Computed values

## F-43m InP(111)A on F-43m GaAs(111)B, fit 3
r2SCAN+rVV10 with HSE06 band edges results
remark: not checked against measurements
valence-band edge of InP above that of GaAs: -0.31 eV
conduction-band edge of InP above that of GaAs: -0.24 eV
experiment: the interface of InP with GaAs: conduction band offset = 0.43 eV (in size)

## Lu₂Ti₂O₇(110) with a cubic ZrO₂(110) overlayer
r2SCAN+rVV10 with HSE06 band edges results
valence-band edge of ZrO₂ above that of Lu₂Ti₂O₇: 0.34 eV
conduction-band edge of ZrO₂ above that of Lu₂Ti₂O₇: 1.07 eV

## I4/mmm SnF4(001) on P4/nmm SmSF(001), fit 2
r2SCAN+rVV10 with HSE06 band edges results
remark: 4f levels left out
valence-band edge of SnF₄ above that of SmSF: -3.48 eV
conduction-band edge of SnF₄ above that of SmSF: 0.0207 eV

## InAs(110) with an Ag₃PO₄(110) overlayer
r2SCAN+rVV10 with HSE06 band edges results
valence-band edge of Ag₃PO₄ above that of InAs: -1.42 eV
conduction-band edge of Ag₃PO₄ above that of InAs: 0.06 eV

## Fm-3m K2SiF6(111) on P42/mnm SnO2(101)
r2SCAN+rVV10 with HSE06 band edges results
valence-band edge of K₂SiF₆ above that of SnO₂: -1.24 eV
conduction-band edge of K₂SiF₆ above that of SnO₂: 6.11 eV

## BaGeF₆(112̄0) with a CaSO₄(100) overlayer
r2SCAN+rVV10 with HSE06 band edges results
valence-band edge of CaSO₄ above that of BaGeF₆: 2.12 eV
conduction-band edge of CaSO₄ above that of BaGeF₆: 1.78 eV

## P42/mnm ZnF2(101) on P63/mmc WS2(0001)
r2SCAN+rVV10 with HSE06 band edges results
valence-band edge of ZnF₂ above that of WS₂: -3.93 eV
conduction-band edge of ZnF₂ above that of WS₂: 0.717 eV

## P-4m2 InGaSb2(112) [zincblende (110)] on P63/mmc MoTe2(0001)
r2SCAN+rVV10 with HSE06 band edges results
valence-band edge of InGaSb₂ above that of MoTe₂: 0.687 eV
conduction-band edge of InGaSb₂ above that of MoTe₂: -0.409 eV

## Ga₂AsP(100) [zincblende (110)] with a CuInSe₂(110) overlayer
r2SCAN+rVV10 results
remark: not checked against measurements
valence-band edge of CuInSe₂ above that of Ga₂AsP: 0.23 eV
conduction-band edge of CuInSe₂ above that of Ga₂AsP: -1.14 eV

## cubic BN(100) with a Ba₂NF(101̄4) overlayer
r2SCAN+rVV10 with HSE06 band edges results
valence-band edge of Ba₂NF above that of BN: 0.895 eV
conduction-band edge of Ba₂NF above that of BN: -3.06 eV

## LiTa₃O₈(010) with a BaAl₂O₄(0001) overlayer
r2SCAN+rVV10 with HSE06 band edges results
valence-band edge of BaAl₂O₄ above that of LiTa₃O₈: 0.87 eV
conduction-band edge of BaAl₂O₄ above that of LiTa₃O₈: 1.60 eV

## P42/mnm MgF2(110) on Cmc21 BaMgF4(010)
r2SCAN+rVV10 with HSE06 band edges results
valence-band edge of MgF₂ above that of BaMgF₄: 0.47 eV
conduction-band edge of MgF₂ above that of BaMgF₄: 0.63 eV